When tetragonal BaMgAu [No. 129] is calculated with HSEsol, the theoretical band gap is 0.00 eV.